Calculated properties

Formula & Symmetry & Method & Energy of formation [eV per atom] \\
\hline
tetragonal ordered K$_{0.5}$Na$_{0.5}$LiSe & P4mm, #99 & WC & -1.18 \\